Q: What does r²SCAN+rVV10 give for Sr$_{2}$InNpS$_{6}$ (P2$_{1}$/c, #14)?
A: The conventional cell volume (20 atoms) is 489.0 Å³ and the volume per atom is 24.45 Å³.

Q: What does r2SCAN give for RbSrThF$_{7}$ (P2$_{1}$/m, #11)?
A: The conventional cell volume (20 atoms) is 336.4 Å³ and the volume per atom is 16.82 Å³.

Task: estimate the r2SCAN result for D022 trinickel aluminide.
Answer: conventional cell volume (8 atoms) 87.98 Å³

Q: What does PET-OMAD-S (machine-learned potential) give for In$_{2}$CaGe (Fm-3m, #225)?
A: The conventional cell volume (16 atoms) is 394.7 Å³.

Task: estimate the PBE+U result for EuPd3P (P4/nmm).
Answer: conventional cell volume 187.6 Å³ and number of formula units Z 2

Q: What does r²SCANh give for CaGaP (Pnma)?
A: The conventional cell volume (12 atoms) is 260.4 Å³.

Q: What does HSE06 give for BaTaCN (P4/nmm, #129)?
A: The conventional cell volume (8 atoms) is 138.7 Å³.

Q: What does r2SCAN give for PbHg$_{2}$MgTe$_{4}$ (I-4, #82)?
A: The conventional cell volume is 608.0 Å³ and the number of atoms in the cell is 16.

Task: estimate the PBEsol result for Ag3Cl2F (I4/mmm).
Answer: conventional cell volume (12 atoms) 220.3 Å³ and volume per atom 18.36 Å³

Q: What does PBEsol give for barium monosilicide (Cmcm, #63)?
A: The conventional cell volume (Z = 4) is 243.7 Å³.

Q: What does SevenNet-0 (machine-learned potential) give for TaAl2O4 (Imma)?
A: The conventional cell volume is 296.2 Å³, the number of atoms in the cell is 28 and the volume per atom is 10.58 Å³.

Task: estimate the r²SCAN+rVV10 result for Bi$_{2}$CuMnSe$_{5}$ (Cmc2$_{1}$, #36).
Answer: conventional cell volume (Z = 4) 856.4 Å³

Task: estimate the LDA result for Al$_{5}$N$_{3}$O$_{3}$ (Pmm2, #25).
Answer: conventional cell volume 122.4 Å³ and number of atoms in the cell 11

Q: What does r²SCAN+rVV10 give for Y2Mn2CoRuGe4 (#21)?
A: The conventional cell volume (20 atoms) is 336.9 Å³ and the volume per atom is 16.85 Å³.

Task: estimate the r2SCAN result for tetragonal Heusler FeRh$_{2}$Sn (remark: not the ground state).
Answer: conventional cell volume 119.8 Å³, number of atoms in the cell 8 and volume per atom 14.97 Å³

Task: estimate the SOGGA result for CaRhNiPb2 (I-4m2).
Answer: conventional cell volume 215.3 Å³ and number of formula units Z 2

Task: estimate the r2SCAN result for Ruddlesden–Popper KLaTiO$_{4}$.
Answer: conventional cell volume (Z = 2) 198.9 Å³

Task: estimate the PBEsol result for TeTiO$_{4}$ (Cmmm, #65).
Answer: conventional cell volume (12 atoms) 145.8 Å³

Q: What does MACE-MPA-0 (machine-learned potential) give for Ag$_{4}$Zn$_{3}$ (I4/mmm, #139) (remark: doubtful: it relaxed to a cell whose proportions differ from the given one's by over 8%)?
A: The conventional cell volume is 230.8 Å³ and the number of atoms in the cell is 14.

Task: estimate the r2SCAN result for Sc$_{4}$Ti$_{2}$MgZnN$_{2}$ (I4/mmm, #139).
Answer: conventional cell volume 326.7 Å³ and number of atoms in the cell 20

Task: estimate the PBE result for Ga$_{2}$InB$_{3}$N$_{6}$ (P3m1, #156).
Answer: conventional cell volume 112.9 Å³ and number of atoms in the cell 12

Q: What does PBEsol give for Li$_{2}$TiP$_{2}$ (P-3m1, #164)?
A: The conventional cell volume (5 atoms) is 75.00 Å³.

Task: estimate the r2SCAN result for GaIn$_{2}$B$_{5}$N$_{8}$ (Pm, #6).
Answer: conventional cell volume 148.3 Å³, number of formula units Z 1 and volume per atom 9.269 Å³

Task: estimate the HSE06 result for Pt$_{2}$IrSi$_{3}$ (P4/mmm, #123).
Answer: conventional cell volume 83.29 Å³ and number of atoms in the cell 6